Calculated properties

Formula  Space group  Method  Bulk modulus B_0 [GPa]
hexagonal C9H14AgN5S3  P6_3/m, No. 176  r2SCAN+rVV10  25
orthorhombic La3CoSn7  Amm2, No. 38  r2SCAN+rVV10  68
Mn2FeO4  I41/amd  r2SCAN+U  149
rhombohedral CdZn4S2Te3  R3m, No. 160  PET-OMAD-S (machine-learned potential)  54